Crystal; Symmetry; Case; Functional; Remark; Result; expt.
MgZn2S3; Cmc21; (110) surface, MgZnS2-terminated, with Zn2S2 beneath, from the bulk band edges; HSE06 hybrid DFT; -; valence band maximum below the vacuum level 6.75 eV; -
CsLaO2; P63/mmc; -; DFT (PBEsol); -; static k value 20.9; -
Ca3Bi3As2PSeS2; P1; -; MACE-MPA-0 (machine-learned potential); -; V/N 26.5 Å³/atom; -
C15H13NO3; P-1; -; r²SCAN+rVV10; -; "average QTAIM charge of C 0.24 e; average QTAIM charge of H 0.09 e; average QTAIM charge of O -1.16 e; average QTAIM charge of N -1.29 e"; -
Ca5Zn4Al; P4/mmm; -; r2SCAN meta-GGA; -; "optical absorption per unit volume of a small spherical particle in water between 400 and 700 nm 28 μm²/μm³; optical absorption per unit volume of a small spherical particle in water between 700 and 1350 nm 8.3 μm²/μm³"; -
monoclinic GaAlO3; -; substitutional magnesium on the gallium site; HSE06 hybrid DFT; further charges may be stable; spectral width of the emission at T = 300 K (e⁻ capture, initial q = 0) 0.78 eV; -
KBe2BO3F2; R32; -0.75% equibiaxial strain in (10-10); HSE06+BSE; -; "binding energy Eb of the lowest-energy direct exciton 1.345 eV; real part of the complex refractive index at 589 nm with excitonic effects 1.556"; unstrained KBe2BO3F2 (R32): refractive index 1.401 (single crystal, at 589.3 nm, along c)
ZnPo (zinc polonide); F-43m; -; r²SCAN, averaged at 300 K, over all directions; -; average hole effective mass 0.46 m_e; -